DFT results

crystal  space group  theory  unit-cell volume [Å³]  number of formula units Z
hexagonal IrCuAl6  P-6m2, No. 187  PET-OMat-S (machine-learned potential)  125.4  1